Computed values

## LaN2Zr (R-3m, No. 166)
r2SCAN meta-GGA results
remark: metallic, and in good metals electrons carry most of the heat
carrier thermal conductivity at 300 K according to the Wiedemann–Franz law: 35 W/(m·K)
B/G: 1.61
longitudinal wave speed cL: 6.87 km s⁻¹
S-wave velocity VS: 4.00 km s⁻¹
average sound speed v_avg: 4.44 km s⁻¹
Debye characteristic temperature: 541 K
amorphous limit of the lattice thermal conductivity: 1.4 W/(m·K)